Rb4P2S6·6H2O (P2_1/c) by r²SCAN => bulk modulus 17 GPa
Ni3Sn-type ZrNi3 by r²SCAN => bulk modulus 188 GPa
Cr(NH3)2HP2O7·3H2O (P-1) by r2SCAN+U+rVV10 => bulk modulus 25 GPa
CoCu2 (Cmcm) by r²SCAN => bulk modulus 166 GPa
Hf2Ti2N3 (C2/m) by r²SCAN => bulk modulus 232 GPa
FeSn3Te (Pm-3m) by r2SCAN+rVV10 => bulk modulus 79 GPa
Mg3Se2S (Cc) by r2SCAN+rVV10 => bulk modulus 54 GPa
VW2MoSi8 (P4/mmm) by PBEsol => bulk modulus 217 GPa
SrCaGe (Pnma) by r2SCAN+rVV10 => bulk modulus 37 GPa
TiPd6Sb (P4/mmm) by r²SCAN => bulk modulus 177 GPa
LaFe2Ge2 (I4/mmm) by PBEsol => bulk modulus 122 GPa
ScRuGa2 (P2_1/m) by r²SCAN => bulk modulus 127 GPa